Computed values

Formula & Symmetry & Case & Functional & Remark & Result \\
\hline
Nb3Rh on CdS(10-10) & - & - & r2SCAN & - & γ_int 0.25 J m-2 \\
scheelite-type lutetium vanadate & - & vanadium interstitial, growth conditions giving the lowest defect formation energy & r2SCAN with HSE06 band edges & - & formation energy with the Fermi level at midgap 0.22 eV \\
Mo₀.₂₅W₀.₇₅Te₂/WTe₂ bilayer & - & - & r2SCAN+rVV10 with HSE06 band edges & this method failed a lab check: barrier for holes & valence band lineup (bottom layer measured from the top layer) 0.0902 eV \\
SbOF3 & P212121 & - & r2SCAN & - & average on-site force constant of Sb 689 N/m; average on-site force constant of O 282 N/m; average on-site force constant of F 160 N/m \\